Calculated properties

yttrium rhodium iridium boride YRhIrB2 (#119)
functional: DFT (r2SCAN)
energy above hull: 54 meV/atom
cohesive energy: 6.59 eV/atom
states at Fermi level: 0.25 per eV per atom
unenhanced Sommerfeld coefficient: 2.90 mJ/(mol K²)
density: 9.71 g/cm³
formation energy with spin-orbit coupling: -0.766 eV/atom

V3PtS3Se5 (#156)
functional: PBEsol+DMFT
electronic heat capacity coefficient γ: 56.57 mJ/(mol K²)

zirconium molybdenum indium carbide Zr2Mo4In3C3 (#15)
functional: DFT (r2SCAN)
energy above hull: 40 meV/atom
cohesive energy: 5.67 eV/atom
states at Fermi level: 0.50 per eV per atom
unenhanced Sommerfeld coefficient: 14.0 mJ/(mol K²)
density: 8.37 g/cm³

Rb2CaCu3F12 (C2/m)
functional: DFT (r2SCAN)
energy above hull: 9 meV/atom
cohesive energy: 3.92 eV/atom
states at Fermi level: 0.22 per eV per atom
unenhanced Sommerfeld coefficient: 9.5 mJ/(mol K²)
density: 3.88 g/cm³

Y-Mg-Ag compound YMg4Ag5 (#123)
functional: DFT (r2SCAN)
energy above hull: 25 meV/atom
cohesive energy: 2.75 eV/atom
states at Fermi level: 0.36 per eV per atom
unenhanced Sommerfeld coefficient: 8.5 mJ/(mol K²)
density: 6.27 g/cm³

hafnium zinc nitride Hf3Zn3N (#227)
functional: DFT (r2SCAN)
isochoric heat capacity (50 K): 50.4 J/(mol K)
isochoric heat capacity (100 K): 107.8 J/(mol K)
isochoric heat capacity (200 K): 146.3 J/(mol K)
isochoric heat capacity (298 K): 159.6 J/(mol K)
isochoric heat capacity (600 K): 170.1 J/(mol K)
isochoric heat capacity (1000 K): 172.9 J/(mol K)

manganese iron silicide MnFeSi2 (#123)
functional: DFT (r2SCAN)
energy above hull: 123 meV/atom
cohesive energy: 4.52 eV/atom
states at Fermi level: 0.41 per eV per atom
unenhanced Sommerfeld coefficient: 3.84 mJ/(mol K²)
density: 6.67 g/cm³

amorphous 50SrO–50ZrO2 (mol%)
functional: r²SCAN+rVV10
remark: a learned potential made the glass
vibrational entropy at 300 K: 2.75 k_B per atom
zero-point energy: 58.2 meV/atom

Ti-Nb compound TiNb2 (#65)
functional: PBEsol+DMFT
electronic heat capacity coefficient γ: 14.118 mJ/(mol K²)

Y-Au-Ga-Al compound Y2Au4GaAl3 (#115)
functional: DFT (r2SCAN)
energy above hull: 9 meV/atom
cohesive energy: 4.31 eV/atom
states at Fermi level: 0.40 per eV per atom
unenhanced Sommerfeld coefficient: 9.4 mJ/(mol K²)
density: 9.52 g/cm³
formation energy with spin-orbit coupling: -0.785 eV/atom

D019 Ti3Sn (P63/mmc)
functional: PBEsol+DMFT
electronic heat capacity coefficient γ: 14.956 mJ/(mol K²)

Ni-Pt-Au compound Ni3PtAu4 (#166)
functional: PBEsol+DMFT
electronic heat capacity coefficient γ: 74.320 mJ/(mol K²)

Ca-Cu-Zn compound Ca2Cu2Zn (#71)
functional: DFT (r2SCAN)
energy above hull: 2 meV/atom
cohesive energy: 2.86 eV/atom
states at Fermi level: 0.57 per eV per atom
unenhanced Sommerfeld coefficient: 6.75 mJ/(mol K²)
density: 4.38 g/cm³

La-Mg-Zn compound La2MgZn5 (#63)
functional: DFT (r2SCAN)
energy above hull: 82 meV/atom
cohesive energy: 2.40 eV/atom
states at Fermi level: 0.65 per eV per atom
unenhanced Sommerfeld coefficient: 12.24 mJ/(mol K²)
density: 6.00 g/cm³

argentojarosite (AgFe3(SO4)2(OH)6)
functional: r²SCAN+U
isochoric heat capacity (50 K): 70 J/(mol K)
isochoric heat capacity (100 K): 164 J/(mol K)
isochoric heat capacity (200 K): 299 J/(mol K)
isochoric heat capacity (298 K): 390 J/(mol K)
isochoric heat capacity (600 K): 517 J/(mol K)
isochoric heat capacity (1000 K): 572 J/(mol K)

Nb6Ru2Al (C2/m)
functional: DFT (r2SCAN)
energy above hull: 42 meV/atom
cohesive energy: 6.39 eV/atom
states at Fermi level: 0.55 per eV per atom
unenhanced Sommerfeld coefficient: 11.79 mJ/(mol K²)
density: 8.79 g/cm³

La-Cu-Ga-Al compound LaCuGaAl (#160)
functional: DFT (r2SCAN)
energy above hull: 102 meV/atom
cohesive energy: 4.05 eV/atom
states at Fermi level: 0.54 per eV per atom
unenhanced Sommerfeld coefficient: 5.08 mJ/(mol K²)
density: 5.88 g/cm³

La-Zr-Co compound LaZrCo10 (#47)
functional: DFT (r2SCAN)
energy above hull: 68 meV/atom
cohesive energy: 4.76 eV/atom
states at Fermi level: 0.71 per eV per atom
unenhanced Sommerfeld coefficient: 20.0 mJ/(mol K²)
density: 8.22 g/cm³

LaNiRhGaAs (#129)
functional: DFT (r2SCAN)
energy above hull: 121 meV/atom
cohesive energy: 4.86 eV/atom
states at Fermi level: 0.80 per eV per atom
unenhanced Sommerfeld coefficient: 9.45 mJ/(mol K²)
density: 8.25 g/cm³

indium molybdenum oxide In2MoO6 (#136)
functional: DFT (r2SCAN)
vibrational entropy (50 K): 12.6 J/(mol K)
vibrational entropy (100 K): 45.9 J/(mol K)
vibrational entropy (200 K): 118.8 J/(mol K)
vibrational entropy (298 K): 181.8 J/(mol K)
vibrational entropy (600 K): 316.8 J/(mol K)
vibrational entropy (1000 K): 426.6 J/(mol K)

thorium rhodium silicide ThRh2Si2 (#139)
functional: DFT (r2SCAN)
vibrational entropy (50 K): 12.0 J/(mol K)
vibrational entropy (100 K): 44.0 J/(mol K)
vibrational entropy (200 K): 102.5 J/(mol K)
vibrational entropy (298 K): 145.5 J/(mol K)
vibrational entropy (600 K): 228.0 J/(mol K)
vibrational entropy (1000 K): 291.0 J/(mol K)

Ni-Ag-Al compound Ni3AgAl2 (#123)
functional: PBEsol+DMFT
electronic heat capacity coefficient γ: 7.236 mJ/(mol K²)

Rh2Sn (Pnma)
functional: DFT (r2SCAN)
energy above hull: 0.0 meV/atom
cohesive energy: 5.09 eV/atom
states at Fermi level: 0.55 per eV per atom
unenhanced Sommerfeld coefficient: 3.90 mJ/(mol K²)
density: 11.42 g/cm³
formation energy with spin-orbit coupling: -0.369 eV/atom

Mg-Au-Zn compound MgAuZn (#63)
functional: DFT (r2SCAN)
energy above hull: 0.0 meV/atom
cohesive energy: 2.62 eV/atom
states at Fermi level: 0.29 per eV per atom
unenhanced Sommerfeld coefficient: 2.04 mJ/(mol K²)
density: 9.06 g/cm³
formation energy with spin-orbit coupling: -0.438 eV/atom

potassium copper chromium chloride K3Cu2CrCl9 (#12)
functional: r²SCAN+U
energy above hull: 33 meV/atom
states at Fermi level: 0.06 per eV per atom
unenhanced Sommerfeld coefficient: 2.0 mJ/(mol K²)
density: 2.85 g/cm³

Mg-Cu-Au compound MgCuAu6 (#123)
functional: DFT (r2SCAN)
energy above hull: 19 meV/atom
cohesive energy: 3.47 eV/atom
states at Fermi level: 0.30 per eV per atom
unenhanced Sommerfeld coefficient: 5.60 mJ/(mol K²)
density: 15.8 g/cm³
formation energy with spin-orbit coupling: -0.216 eV/atom

amorphous Ti56Ni32Fe12
functional: DFT (r2SCAN)
remark: a learned potential made the glass
vibrational entropy at 300 K: 3.75 k_B per atom
zero-point energy: 34.3 meV/atom

La-Au-Zn compound LaAu4Zn6 (#187)
functional: DFT (r2SCAN)
energy above hull: 10 meV/atom
cohesive energy: 2.83 eV/atom
states at Fermi level: 0.41 per eV per atom
unenhanced Sommerfeld coefficient: 10.7 mJ/(mol K²)
density: 11.07 g/cm³
formation energy with spin-orbit coupling: -0.445 eV/atom

WCrSi2C4 (P3m1)
functional: PBEsol+DMFT
electronic heat capacity coefficient γ: 21.864 mJ/(mol K²)

nickel silver silicide NiAg2Si (#139)
functional: PBEsol+DMFT
electronic heat capacity coefficient γ: 4.820 mJ/(mol K²)

rubidium iridium osmium oxide RbIrOsO6 (#74)
functional: DFT (r2SCAN)
energy above hull: 45 meV/atom
cohesive energy: 4.87 eV/atom
states at Fermi level: 0.50 per eV per atom
unenhanced Sommerfeld coefficient: 10.62 mJ/(mol K²)
density: 7.29 g/cm³
formation energy with spin-orbit coupling: -1.220 eV/atom

Ti5CN4 (R-3m)
functional: DFT (r2SCAN)
vibrational entropy (50 K): 2 J/(mol K)
vibrational entropy (100 K): 20 J/(mol K)
vibrational entropy (200 K): 83 J/(mol K)
vibrational entropy (298 K): 146 J/(mol K)
vibrational entropy (600 K): 292 J/(mol K)
vibrational entropy (1000 K): 412 J/(mol K)